Task: estimate the ensemble Monte Carlo (on r²SCAN's valleys corrected by HSE06) result for MgHgSi₂P₄ (I4̄, tetragonal) (remark: with couplings borrowed from higher states).
Answer: drift velocity of electrons at 100 kV/cm 1.02 10⁷ cm/s

Q: What does r²SCAN+rVV10 give for Te₆₄Si₂₁Sb₁₅ glass (remark: a learned potential made the glass)?
A: The harmonic heat capacity (500 K) is 0.231 J/(g K) and the harmonic heat capacity (600 K) is 0.232 J/(g K).

Q: What does r2SCAN meta-GGA give for Y₃MnC₃ (Cmcm, orthorhombic)?
A: The field gradient Vzz (Mn) is 4.65 ×10²¹ V/m², the field gradient's asymmetry (Mn) is 0.80, the quadrupole coupling size (Mn) is 37.1 MHz and the highest NQR line (Mn) is 10.1 MHz.

Task: estimate the r2SCAN meta-GGA result for DyMnSi (Pnma, orthorhombic).
Answer: states at the Fermi level 0.73 per eV per atom

Task: estimate the r2SCAN meta-GGA result for Ta₃VW₄ (P4/mmm, tetragonal).
Answer: elastic constant (C11) 371 GPa, elastic constant (C12) 196 GPa, elastic constant (C13) 200 GPa, elastic constant (C33) 373 GPa, elastic constant (C44) 51.9 GPa and elastic constant (C66) 60.3 GPa

Q: What does PET-OMAD-S (machine-learned potential) give for barium selenide (BaSe) (P6₃/mmc, hexagonal)?
A: The bulk modulus is 37 GPa.
In experiments on BaSe (rock-salt, Fm-3m), the bulk modulus is 36 GPa.

Task: estimate the r2SCAN meta-GGA result for Al₅N₄As (I4̄m2, tetragonal).
Answer: lowest optical phonon at the zone centre (negative if imaginary) 109.7 cm⁻¹

Task: estimate the r2SCAN meta-GGA result for MgNi₄Ga₃ (R3̄m, rhombohedral).
Answer: bulk modulus 149 GPa